r2SCAN predicts that CrMnIr2 [P4/mmm, no. 123] has a bulk modulus of 227 GPa.
r2SCAN+rVV10 predicts that Fm-3m VH2(110) on I-4 ZnAl2Te4(001) (remark: this method failed a lab check: work of separation) has a work of separation of 1.27 J/m².
r2SCAN predicts that LuNiGe2 [Cmcm, no. 63] has a resistivity rise at 300 K of 0.35 % per K, a resistivity at 77 K of 5.0 μΩ cm, a resistivity of 8nm wire along best of three axes at 300 K of 36 μΩ cm, a current weighted mean free path at 300 K of 6.1 nm, a Drude lifetime at 300 K of 8.3 fs and an electronic thermal conductivity by Wiedemann Franz at 300 K of 28 W/(m K).
r2SCAN gives BaMgSn [P4/nmm, no. 129] a mean Bader basin volume (Ba) of 32.6 Å³, a mean Bader basin volume (Mg) of 8.9 Å³ and a mean Bader basin volume (Sn) of 58.3 Å³.
optB86b-vdW+SOC gives a 2D sheet of Ag2MoBr6 [R-3, no. 148] (1 layer) a net magnetic moment of 0.22 μB/atom.
r2SCAN predicts that NaSrRhH6 [F-43m, no. 216] has a bulk modulus of 40 GPa.
r2SCAN+DMFT at 600 K with a fixed double counting, paramagnetic, with an assumed rate for phonons gives MnFeSi2 [P2_1, no. 4] (double counting: fixed, bands: r2scan, kelvin: 600) a resistivity at 600 K by DMFT of 247 μΩ cm and a Seebeck coefficient at 600 K by DMFT of 27 μV/K.
r2SCAN predicts that Cd3Se2S [Cc] has a powder d of 21.9 pm/V, a largest d with pump and harmonic polarised alike of 30.0 pm/V and a Miller ratio of 0.158 pm/V.
r2SCAN+rVV10 with HSE06 band edges gives the Fm-3m Cs2PbCl6(110)/P4/nmm LaOCl(001) heterointerface a valence offset (film less substrate) of -0.80 eV and a conduction offset (film less substrate) of -3.98 eV.
r2SCAN predicts that CdHgBe2Te4 [P3m1, no. 156] has a lowest optical phonon at the zone centre (negative if imaginary) of 18.81 cm⁻¹.
r2SCAN gives Mg2Au4InSn [R-3m] a plasma frequency of 6.38 eV, a rms Fermi velocity of 10.6 ×10⁵ m/s, a resistivity times mean free path of 13.5 ×10⁻¹⁶ Ω m², a lowest plasma frequency of 6.25 eV, a highest plasma frequency of 6.44 eV and a resistivity times mean free path along best axis of 13.3 ×10⁻¹⁶ Ω m².
r2SCAN gives Rh2ZnIn5 [P4_2/m, no. 84] (remark: metallic, and in good metals electrons carry most of the heat) a bulk over shear modulus of 2.10, a longitudinal sound speed of 4.30 km/s, a transverse sound speed of 2.32 km/s, a mean sound speed of 2.59 km/s, a Debye temperature of 277 K and a minimum lattice thermal conductivity of 0.64 W/(m K).
r2SCAN gives ZrPO4 [Cm, no. 8] (at 300 K) a median free path (heat carriers) of 34 nm, a median speed (heat carriers) of 3.3 km/s and a median lifetime (heat carriers) of 8.2 ps.
r2SCAN gives Sr2Mg2Al15 [R-3m] a bulk modulus of 65 GPa.
r2SCAN+rVV10 gives C16H32N2O9 [C2, no. 5] a mean electron effective mass of 3.10 m_e.
r2SCAN+SOC predicts that CaIrIn4 [Pmma, no. 51] (remark: The undoped crystal's own electrons and holes change the coefficient by 10 μV/K or more up to 10²¹ per cm³ at 300 K, up to 10²¹ at 600 K and up to 10²¹ at 900 K, and the second set's often at heavier doping and lower temperature too. Those values, of which some even have their sign reversed, hang on the overlap, and on giving electrons and holes the same relaxation time. HSE06 gives these bands no gap) has a undoped Seebeck coefficient (300 K) of 0 μV/K, a undoped Seebeck coefficient (600 K) of 2 μV/K and a undoped Seebeck coefficient (900 K) of 3 μV/K.
r2SCAN+rVV10 with HSE06 band edges predicts that Ga-site Mg in CuGaTeSe [Cc, no. 9] (in the growth that favours it most) has a formation energy with Fermi level in mid gap of 0.31 eV.
r2SCAN gives Na3Ba2B6O12F [P6_3/m, no. 176] a rms displacement along one axis at 0 K (Na) of 0.066 Å, a rms displacement along one axis at 0 K (Ba) of 0.039 Å, a rms displacement along one axis at 0 K (B) of 0.057 Å, a rms displacement along one axis at 0 K (O) of 0.064 Å and a rms displacement along one axis at 0 K (F) of 0.067 Å.
r2SCAN predicts that Ba3Sr2Au4 [C2/m, no. 12] has a resistivity times mean free path along worst axis of 34.6 ×10⁻¹⁶ Ω m².
r2SCAN predicts that Au3Sb2 [P-3m1, no. 164] has a reflectance (450 nm) of 76 %, a reflectance (550 nm) of 76 %, a reflectance (633 nm) of 75 % and a reflectance (650 nm) of 75 %.
r2SCAN shifted to the HSE06 gap gives RaBe2As2 [I4/mmm, no. 139] a refractive index at 589 nm (across c) of 3.24 and a refractive index at 589 nm (along c) of 3.47.
r2SCAN gives chromium aluminum carbide (Cr2AlC) [R-3m, no. 166] a formation energy of -0.08 eV/atom.
r2SCAN+rVV10 shifted to the HSE06 gap gives barium zirconium sulfide (BaZrS3) [Cc, no. 9] a refractive index at long wavelengths of 2.77, an electronic permittivity of 7.66, a refractive index at 589 nm of 2.67, a birefringence at long wavelengths of 0.308, a birefringence at 589 nm of 0.332 and an onset of direct absorption at 1 per μm of 1.02 eV.
r2SCAN predicts that Na5Y4Si4O16F [I-4, no. 82] (at 300 K) has a lattice thermal conductivity of 1.7 W/(m K), an isotopically pure lattice thermal conductivity of 1.7 W/(m K), a lattice thermal conductivity in 100 nm grains of 1.6 W/(m K), a lattice thermal diffusivity of 0.67 mm²/s and an isochoric heat capacity of 2.55 MJ/(m³ K).